Simulation summary

Calculations on Th2S3-type Ti$_2$O$_3$ (Pnma, no. 62) with DFT (r2SCAN) yield a cell volume of 179.8 Å³ and a number of formula units Z of 4. Calculations on Zr$_4$Ga$_3$Ge (Pmm2, no. 25) with DFT (r2SCAN) yield a unit cell volume (8 atoms) of 152.6 Å³. With DFT (r2SCAN), we obtain for Lu$_{12}$Zr$_{11}$PO$_{41}$N (P1, no. 1) a volume of the unit cell (66 atoms) of 931.3 Å³. Calculations on TlAlSBr$_2$ (P2$_1$, no. 4) with r2SCAN+rVV10 yield a cell volume (Z = 2) of 294.1 Å³. Calculations on Gd$_6$UO$_{12}$ (R$\bar{3}$, no. 148) with PBEsol+U yield a volume of the unit cell (hexagonal axes, Z = 3) of 826.6 Å³. Calculations on C$_{15}$H$_{10}$N$_2$O$_2$S (Cc, no. 9) with r2SCAN+rVV10 yield a volume of the conventional unit cell of 1278 Å³ and a number of formula units Z of 4. With PET-MAD-S 1.6 (machine-learned potential), we obtain for body-centered cubic Ag a unit-cell volume (2 atoms) of 35.10 Å³. Calculations on La2Pt2InH5 (P4/mbm) with DFT (r2SCAN) yield a unit cell volume of 288.0 Å³ and a number of atoms in the cell of 20. With DFT (PBEsol), we obtain for PtCuAl (Imma, no. 74) a conventional cell volume (Z = 4) of 158.9 Å³. Calculations on AgZnIn$_3$ (P2$_1$/m, no. 11) with DFT (r2SCAN) yield a unit cell volume of 226.7 Å³ and a number of atoms in the cell of 10. With r2SCAN+rVV10, we obtain for Th$_2$Te$_4$O$_{11}$Cl$_2$ (P$\bar{1}$, no. 2) a cell volume V of 706.8 Å³ and a number of atoms in the cell of 38. Calculations on MnFeCo$_6$ (P4/mmm, no. 123) with MEAM (force field) yield a cell volume of 89.95 Å³ and a number of atoms in the cell of 8. Calculations on GePN$_3$ (C2/c, no. 15) with r2SCAN+rVV10 yield a cell volume (Z = 8) of 402.0 Å³ and a volume per atom of 10.05 Å³. With r2SCAN+rVV10, we obtain for CaPtN (Amm2, no. 38) a unit cell volume (12 atoms) of 212.2 Å³. With r2SCAN+D4, we obtain for AgGaCl$_4$ (P$\bar{4}$2c, no. 112) a volume of the conventional unit cell (12 atoms) of 338.2 Å³. Calculations on La3Sc2Zn3 (Immm) with DFT (r2SCAN) yield a volume of the unit cell (16 atoms) of 413.8 Å³. Calculations on HfThCl$_8$ (I$\bar{4}$m2, no. 119) with r2SCAN+SOC yield a unit-cell volume (20 atoms) of 504.8 Å³ and a volume per atom of 25.24 Å³. Calculations on tau-boride Sc$_2$Ni$_{21}$B$_6$ with DFT (r2SCAN) yield a volume of the conventional unit cell of 1146 Å³ and a number of atoms in the cell of 116. Calculations on Rb5AuF8 (I-4) with DFT (r2SCAN) yield a volume of the unit cell of 571.5 Å³, a number of atoms in the cell of 28 and a volume per atom of 20.41 Å³. Calculations on BaTaSbO6 (P312) with PET-OMAD-S (machine-learned potential) yield a unit-cell volume of 141.9 Å³ and a number of formula units Z of 1. Calculations on La$_{12}$Al$_5$Sn (Immm, no. 71) with DFT (r2SCAN) yield a volume of the conventional unit cell of 1183 Å³ and a number of formula units Z of 2. Calculations on GeSc$_2$Te$_4$ (I$\bar{4}$m2, no. 119) with DFT (PBEsol) (remark: doubtful: it relaxed to a cell whose proportions differ from the given one's by over 8%) yield a cell volume of 391.6 Å³ and a number of formula units Z of 2. Calculations on LaScV$_2$O$_8$ (I$\bar{4}$m2, no. 119) with DFT (r2SCAN) yield a unit cell volume (Z = 2) of 324.0 Å³ and a volume per atom of 13.50 Å³. Calculations on SrTaO$_3$ (Imma, no. 74) with GAM yield a conventional cell volume of 270.0 Å³ and a number of formula units Z of 4.